Q: What does r2SCAN give for monoclinic CuNiLa$_{2}$ (P2$_{1}$/m, #11)?
A: The energy above the convex hull is 11 meV atom⁻¹, the E$_{coh}$ is 4.31 eV atom⁻¹, the N(E$_{F}$) is 0.97 per eV per atom, the unenhanced Sommerfeld coefficient γ is 9.16 mJ/(mol K²) and the crystallographic density D$_{x}$ is 6.89 g/cm³.

Task: estimate the r2SCAN result for orthorhombic InPdTi (Cmcm, #63).
Answer: energy above the convex hull 22 meV atom⁻¹, E$_{coh}$ 4.21 eV atom⁻¹, N(E$_{F}$) 0.54 per eV per atom, unenhanced Sommerfeld coefficient γ 3.81 mJ/(mol K²) and crystallographic density D$_{x}$ 8.55 g/cm³